compound, space group, functional, result
double perovskite Ba2YBiO6, Fm-3m, r2SCAN, elastic constant (C11) 255 GPa; elastic constant (C12) 65.0 GPa; elastic constant (C44) 65.1 GPa
monoclinic Tl2(C2H2O4)(C2O4), "P2_1/c, monoclinic", r²SCAN+rVV10, elastic constant (C44) 13.1 GPa; elastic constant (C55) 8.6 GPa; elastic constant (C66) 8.3 GPa; elastic constant (C15) -1.2 GPa; elastic constant (C25) -1.0 GPa; elastic constant (C35) 0.0 GPa
GeRuS, Pmn21, r2SCAN, elastic constant (C44) 131 GPa; elastic constant (C55) 131 GPa; elastic constant (C66) 74.0 GPa
D022 niobium trialuminide, "I4/mmm, tetragonal", r2SCAN, elastic constant (C11) 265 GPa; elastic constant (C12) 101 GPa; elastic constant (C13) 51.2 GPa; elastic constant (C33) 292 GPa; elastic constant (C44) 115 GPa; elastic constant (C66) 148 GPa
orthorhombic Au2 Pd1 Sr6, "Pnnm, orthorhombic", r2SCAN, elastic constant (C11) 32.5 GPa; elastic constant (C12) 13.5 GPa; elastic constant (C13) 15.1 GPa; elastic constant (C22) 37.3 GPa; elastic constant (C23) 15.4 GPa; elastic constant (C33) 37.7 GPa
monoclinic Al12 Au1 Mg16, "Cm, monoclinic", r2SCAN, elastic constant (C44) 36.9 GPa; elastic constant (C55) 24.3 GPa; elastic constant (C66) 22.1 GPa; elastic constant (C15) -1.4 GPa; elastic constant (C25) 0.1 GPa; elastic constant (C35) -2.4 GPa
tetragonal Co1 Fe1 Ga2 Ir2 Ti2, "P-4m2, tetragonal", r2SCAN, elastic constant (C11) 379 GPa; elastic constant (C12) 117 GPa; elastic constant (C13) 167 GPa; elastic constant (C33) 330 GPa; elastic constant (C44) 133 GPa; elastic constant (C66) 80.7 GPa
trigonal Br1 Ca2 H3, "P-3m1, trigonal", r2SCAN, elastic constant (C11) 88.6 GPa; elastic constant (C12) 35.0 GPa; elastic constant (C13) 17.1 GPa; elastic constant (C33) 88.9 GPa; elastic constant (C44) 29.9 GPa; elastic constant (C14) 8.1 GPa
orthorhombic Nb3 Ti2 Zn3, "Pmmm, orthorhombic", r2SCAN, elastic constant (C44) 88.6 GPa; elastic constant (C55) 94.3 GPa; elastic constant (C66) 79.7 GPa
triclinic C10H9ClN4S, "P-1, triclinic", r²SCAN+rVV10, elastic constant (C45) 1.5 GPa; elastic constant (C46) -1.4 GPa; elastic constant (C56) -0.7 GPa
monoclinic Ga4 Ru2 Zr3, "C2/m, monoclinic", r2SCAN, elastic constant (C44) 50.7 GPa; elastic constant (C55) 53.0 GPa; elastic constant (C66) 90.5 GPa; elastic constant (C15) 4.1 GPa; elastic constant (C25) 1.8 GPa; elastic constant (C35) -49.3 GPa
tetragonal Ba1 O1 P2 Ti2, "P4/mmm, tetragonal", r2SCAN, elastic constant (C11) 177 GPa; elastic constant (C12) 109 GPa; elastic constant (C13) 39.5 GPa; elastic constant (C33) 96.4 GPa; elastic constant (C44) 30.4 GPa; elastic constant (C66) 83.1 GPa
orthorhombic Pb1 Se3, "Pnma, orthorhombic", r²SCAN+rVV10, elastic constant (C44) 17.3 GPa; elastic constant (C55) 3.5 GPa; elastic constant (C66) 12.8 GPa
monoclinic Ga1 P1 S2 Y4, "P2/m, monoclinic", r2SCAN, elastic constant (C11) 139 GPa; elastic constant (C12) 43.7 GPa; elastic constant (C13) 50.8 GPa; elastic constant (C22) 146 GPa; elastic constant (C23) 56.0 GPa; elastic constant (C33) 134 GPa
orthorhombic Cd1 Cu2 S2 Si1 Te2, "Fmm2, orthorhombic", r2SCAN, elastic constant (C44) 32.1 GPa; elastic constant (C55) 33.2 GPa; elastic constant (C66) 15.6 GPa
ScMgZnSn, Pmmm, r2SCAN, elastic constant (C44) 54.2 GPa; elastic constant (C55) 54.9 GPa; elastic constant (C66) 59.4 GPa
rhombohedral Al4 Pt2 V1, "R-3m, rhombohedral", r2SCAN, elastic constant (C11) 295 GPa; elastic constant (C12) 109 GPa; elastic constant (C13) 81.8 GPa; elastic constant (C33) 298 GPa; elastic constant (C44) 72.5 GPa; elastic constant (C14) -13.5 GPa
rhombohedral Mg1 Se1 Te1 Zn1, "R3m, rhombohedral", r²SCAN+rVV10, elastic constant (C11) 86.1 GPa; elastic constant (C12) 38.1 GPa; elastic constant (C13) 30.7 GPa; elastic constant (C33) 85.0 GPa; elastic constant (C44) 15.9 GPa; elastic constant (C14) -7.0 GPa
monoclinic O8 Sm1 Tl1 W2, "C2/c, monoclinic", r2SCAN, elastic constant (C46) -13.7 GPa
orthorhombic Cu1 Fe1 O6 Pb2 Sr2, "Pmc2_1, orthorhombic", r²SCAN+U, elastic constant (C11) 174 GPa; elastic constant (C12) 42.1 GPa; elastic constant (C13) 44.7 GPa; elastic constant (C22) 135 GPa; elastic constant (C23) 40.3 GPa; elastic constant (C33) 133 GPa
Y3Al2Sn4, C2/m, r2SCAN, elastic constant (C44) 58.9 GPa; elastic constant (C55) 38.5 GPa; elastic constant (C66) 38.4 GPa; elastic constant (C15) 14.5 GPa; elastic constant (C25) -0.3 GPa; elastic constant (C35) 1.8 GPa
triclinic Ba9 Nb10 O30, "P-1, triclinic", r2SCAN, elastic constant (C44) 90.9 GPa; elastic constant (C55) 91.1 GPa; elastic constant (C66) 113 GPa; elastic constant (C14) 0.1 GPa; elastic constant (C15) 0.1 GPa; elastic constant (C16) 17.1 GPa
tetragonal Hf1 Mn2 Pd9, "P4/mmm, tetragonal", r2SCAN, elastic constant (C11) 225 GPa; elastic constant (C12) 138 GPa; elastic constant (C13) 144 GPa; elastic constant (C33) 218 GPa; elastic constant (C44) 95.5 GPa; elastic constant (C66) 92.0 GPa
rhombohedral Mn1 Se2 Zn1, "R3m, rhombohedral", r2SCAN, elastic constant (C11) 89.3 GPa; elastic constant (C12) 41.1 GPa; elastic constant (C13) 39.8 GPa; elastic constant (C33) 103 GPa; elastic constant (C44) 17.7 GPa; elastic constant (C14) -7.1 GPa